| Compound | Space group | Functional | Remark | Magnetic moment [μB per formula unit] |
|---|---|---|---|---|
| olivine-type AsLiMnO$_{4}$ | - | PBE+U | - | 0.00 |
| RuSiSr | P4/nmm | DFT-LDA | - | 0.00 |
| Cs2BeVS4 | Fddd | r2SCAN+rVV10 | - | 1.00 |
| Mn$_{2}$P$_{4}$Sc$_{2}$Ti$_{3}$Zr | Cm | r2SCAN+rVV10 | doubtful; another spin order may be lower | 4.14 |
| CdO$_{2}$Rb$_{2}$ | Pbcn | r2SCAN meta-GGA | - | 0.00 |
| AsCsGa$_{2}$O$_{9}$RbTa | P2$_{1}$ | r2SCAN meta-GGA | - | 0.00 |
| KO$_{6}$RbU$_{2}$ | Fm-3m | PBEsol+U | other calculations of this phase find no net moment | 2.0 |
| Zn2Ga3Ge5 | P-42m | r2SCAN meta-GGA | - | 0.00 |
| Al$_{9}$Mg$_{2}$Nb$_{2}$Sc$_{2}$Zr$_{4}$ | P-6m2 | r2SCAN meta-GGA | the magnetic order is undecided | 0.50 |
| Na4LiCo3O8 | C2/m | r2SCAN+U | - | 0.00 |
| BiFeMn | P-62m | DFT (PBEsol) | another spin order may be lower | 4.92 |
| CCo | P-3m1 | r2SCAN+rVV10 | the magnetic order is undecided | 1.77 |
| KAgAu | Pmma | r2SCAN+rVV10 | - | 0.00 |
| Ag$_{5}$Cs$_{10}$MnTa$_{4}$Te$_{20}$ | Fdd2 | r2SCAN+rVV10 | the magnetic order is undecided | 4.0 |
| ClHg$_{2}$ | R-3m | r2SCAN+D3 | - | 0.00 |
| TeTl | R3m | vdW-DF-cx | - | 0.00 |
| Cs$_{3}$O$_{4}$Os | I4/mmm | WC | other calculations of this phase find no net moment | 1.00 |
| Cu2MnInS4 | I-42m | r2SCAN meta-GGA | - | 4.0 |
| ScCoH6 | F-43m | DFT (PBEsol) | - | 0.00 |
| Au$_{3}$Mn$_{4}$RhSb$_{4}$ | P-43m | DFT-LDA | another spin order may be lower | 17.91 |
| Ag$_{3}$Pt$_{4}$Rh | P3m1 | DFT-LDA | - | 0.00 |
| N$_{4}$TiZr$_{2}$ | P2$_{1}$/c | r2SCAN meta-GGA | - | 0.00 |
| Sc2Ni2Sn | Immm | r2SCAN meta-GGA | - | 0.00 |
| LaBiOS2 | P21/m | rev-vdW-DF2 | - | 0.00 |